Within DD-RSH-CAM with spin-orbit coupling, Sr3Ga3N5 (P-1) is found to have an offset of the lowest direct gap above the band gap calculated with DD-RSH-CAM of 0.00 eV.

CuGa2AsS2 (I-4m2) was studied in DD-RSH-CAM with spin-orbit coupling, where its offset of the lowest direct gap above the band gap calculated with DD-RSH-CAM equals 0.00 eV.

Within DD-RSH-CAM with spin-orbit coupling, TlF3 (thallium trifluoride) (#62) is found to have an offset of the lowest direct gap above the band gap calculated with DD-RSH-CAM of 0.00 eV.

Cd2OS (#122) was studied in DD-RSH-CAM with spin-orbit coupling, where its offset of the lowest direct gap above the band gap calculated with DD-RSH-CAM equals 0.00 eV.